DFT results

Q: What does SevenNet-0 (machine-learned potential) give for YScAg4 (space group C2/m) (biaxial ε∥ = +0.5%, (010) plane)?
A: The lowest optical-branch frequency at the BZ center (negative for an imaginary mode) is 68.77 1/cm.

Q: What does r2SCAN give for PaCo2Ir (space group P4/mmm)?
A: The Ir 5d orbital occupancy per atom is 7.8 and the occupied Ir 5d band center relative to the Fermi level is -3.24 eV.

Task: estimate the an independent-particle absorption spectrum (r2SCAN+U+rVV10) result for RbMo3Cl7 (space group C2/c).
Answer: photovoltaic efficiency limit for an absorber thickness of 30 nm 2.2 %

Task: estimate the r2SCAN result for BaEuInNbO6 (space group F-43m).
Answer: E_above_hull 45 meV/atom, cohesive energy (E_coh) 5.86 eV/atom and density ρ 7.05 g/cm^3

Q: What does PBEsol give for LiCdBN2 (space group I-4m2) (lattice parameters set to LiMgBN2 values)?
A: The stiffness matrix element C44 is -20.72 GPa.

Q: What does r2SCAN give for Sc2AsS (space group P6_3/mmc)?
A: The Sc 3d partial density of states at the Fermi level per eV per Sc atom is 0.83, the As 4s partial density of states at the Fermi level per eV per As atom is 0.002, the As 4p partial density of states at the Fermi level per eV per As atom is 0.055 and the S 3p partial density of states at the Fermi level per eV per S atom is 0.046.

Task: estimate the r2SCAN+rVV10 result for Mg3GaBi2 (space group C2/m).
Answer: closest Mg–Bi contact distance 3.00 Å and closest Mg–Ga contact distance 3.03 Å

Task: estimate the r2SCAN+rVV10 result for a (10-14)-oriented Pd2Pb5Te2 surface (space group R-3m).
Answer: E_surf 0.55 J/m2